Computed values

| Crystal | Symmetry | Case | Functional | Remark | Static dielectric constant | experiment |
|---|---|---|---|---|---|---|
| monoclinic H1 O4 Rb1 S1 | #14 | - | r2SCAN | - | 5.5 | static permittivity = 8 (298 K, epsilon22 component, at 100 kHz) |
| bixbyite In<sub>2</sub>O<sub>3</sub> | #206 | biaxially strained by -1.2% in the (001) plane | r2SCAN | - | 10.3 | - |
| rhombohedral Al4C3 | R-3m | +1.8% shear strain between [0001] and [11-20] | PBEsol | - | 17.3 | - |
| hexagonal Br6 Eu4 O1 | #186 | - | r2SCAN+rVV10 and HSE06 | - | 8.5 | - |
| triclinic Cu1 F6 Pt1 | #2 | - | r2SCAN and HSE06 | - | 5.0 | - |
| cubic Cl3 P1 Sr3 | #221 | - | PBEsol | - | 10.0 | - |
| tetragonal Hg1 K2 Se4 Sn1 | #121 | - | r2SCAN and r2SCAN+rVV10 | - | 10.5 | - |
| tetragonal Bi1 In2 S4 | #126 | - | r2SCAN and r2SCAN+rVV10 | - | 14.9 | - |
| trigonal B2 F2 O7 P2 | #147 | - | r2SCAN | - | 4.6 | - |
| TiV2MoO6 | R3 | - | r2SCAN+U and HSE06 | - | 20.9 | - |
| CsPrCdTe3 | Cmcm | - | r2SCAN and r2SCAN+rVV10 | - | 12.0 | - |
| tetragonal Ba1 N2 Si1 | #122 | biaxially strained by +0.8% in the (110) plane | r2SCAN | - | 25.6 | - |
| monoclinic As1 Au1 K2 S4 | #11 | - | r2SCAN and r2SCAN+rVV10 | - | 8.6 | - |
| beta-HfMo<sub>2</sub>O<sub>8</sub> | - | biaxially strained by +1% in the (001) plane | PBEsol | - | 13.3 | - |
| AgIn3P2Se2 | P-4m2 | - | r2SCAN and r2SCAN+rVV10 | - | 12.0 | - |
| monoclinic ordered Mg<sub>0.5</sub>Hg<sub>0.5</sub>Te<sub>0.25</sub>Se<sub>0.75</sub> | #5 | - | HSEsol | - | 11.4 | - |
| tetragonal Ag2 Cd1 S4 Zr1 | #121 | - | PBEsol | - | 10.8 | - |
| rhombohedral Ca1 Cl1 Li1 Se1 | #160 | - | PBEsol | - | 11.2 | - |
| Ca5Co2Sc2O12 | C2 | - | r2SCAN+U and HSE06 | - | 13.6 | - |
| orthorhombic Al1 Mn1 S4 Sc1 | #74 | - | r2SCAN and PBEsol+U | - | 14.9 | - |
| monoclinic ordered AcAl<sub>0.5</sub>In<sub>0.5</sub>Te<sub>2</sub> | #6 | - | PBEsol | doubtful | 29.6 | - |
| orthorhombic Ge2 N2 O1 | #44 | - | r2SCAN | - | 7.3 | - |
| tetragonal O1 Po1 Sr2 | #129 | [001], [110] shear strain component = +3% | PBEsol | - | 14.3 | - |
| Na3LiBe2S4 | Cm | - | r2SCAN | - | 11.8 | - |
| triclinic SrCaB<sub>5</sub>O<sub>9</sub>Cl·H<sub>2</sub>O | #1 | - | r2SCAN | - | 10.6 | - |
| orthorhombic Ag1 Li1 S1 | #67 | - | r2SCAN+D3(BJ)-ATM | - | 8.5 | - |
| orthorhombic Ba4 O10 Sn3 | #64 | - | r2SCAN | - | 24.8 | - |
| benitoite-type TlGe<sub>3</sub>TaO<sub>9</sub> | - | - | r2SCAN | - | 13.1 | - |
| bismuthinite (Bi<sub>2</sub>S<sub>3</sub>) | #62 | - | B3LYP | - | 54.7 | static permittivity = 100 (single crystal) |
| tetragonal K2 Mg1 S4 Sn1 | #121 | - | r2SCAN | - | 7.7 | - |
| HfTiO4 | P21212 | - | r2SCAN | - | 62.4 | HfTiO4 (Pbcn): static permittivity = 33.3 (ceramic, quenched (high) form) |
| LaY3Sc4O12 | Pm | - | r2SCAN | - | 27.3 | - |